We ran r2SCAN on the barium strontium niobium oxide Ba₃Sr₃NbO₈ (R-3m, no. 166) and found that its elastic stiffness C11 is 127 GPa, its elastic stiffness C12 is 39.5 GPa, its elastic stiffness C13 is 52.8 GPa, its elastic stiffness C33 is 157 GPa, its elastic stiffness C44 is 41.6 GPa and its elastic stiffness C14 is -2.0 GPa.

When W2FeB2 (Immm) is calculated with r2SCAN (remark: metallic, and in good metals electrons carry most of the heat), the B/G ratio is 1.60, the longitudinal elastic wave velocity (v_l) is 6.40 km s⁻¹, the transverse sound velocity is 3.74 km s⁻¹, the average speed of sound is 4.15 km s⁻¹, the Θ_D is 567 K and the minimal lattice thermal conductivity (k_min) is 1.6 W m-1 K-1.

When Ru6ZnAl5 (Immm) is calculated with r2SCAN, the hyperbolic window width is 0.00 eV and the mean interband ε″ (800–2500 nm) is 18.

When Fᵢ in Ca₂NF (calcium nitride fluoride) (Fd-3m, no. 227) is calculated with r2SCAN with HSE06 band edges, the E_ZPL (electron capture, initial charge 0) is 2.25 eV, the E_rel (e⁻ capture at q = 0) is 0.59 eV, the average phonon energy ⟨ħω⟩ for electron trapping at a defect of charge 0 is 52 meV, the Huang–Rhys factor (lower bound) for electron capture in the 0 charge state is 11.3, the classical activation energy for non-radiative electron capture by a centre of charge 0 is 1.18 eV and the luminescence peak if a centre of charge 0 captures an electron radiatively is 1.66 eV.